Simulation summary

[r²SCAN] MnIn3(101) [P42/mnm]: vacuum work function = 4.18 eV
[r²SCAN] copper (Cu) [Fm-3m], (110) facet, terminated by Cu over Cu: vacuum work function = 4.45 eV [experiment: work function = 4.7 eV (fcc, (110) face)]
[r²SCAN] Y2MnCoSi2C(100) [Cm], terminated by half a plane of Y over Si: vacuum work function = 3.49 eV
[r²SCAN] Ti4VRh3(101) [I4/mmm], terminated by half a plane of Rh over Ti and V: vacuum work function = 4.15 eV
[HSEsol] WMoRu6(10-11) [P-3m1], thickness t = 8.3 Å: vacuum work function = 4.86 eV
[GGA-PBEsol] Hf4FeSi(101) [P4/mcc], thickness t = 8.2 Å: vacuum work function = 3.88 eV
[r2SCAN+rVV10] Ca2ScO3(001) [Immm]: vacuum work function = 3.46 eV
[r²SCAN] Ho2NiIn(010) [Cmcm], non-spin-polarized: vacuum work function = 3.21 eV